Calculated properties

PBEsol+D3 predicts that sellaite (F$_{2}$Mg) (under uniaxial strain of -2% in the [001] direction) has a hole mass (harmonic mean over directions) of 2.916 m_e, an energy relative to the unstrained cell of 1.986 meV/atom and a uniaxial stress, positive in tension of -3.088 GPa.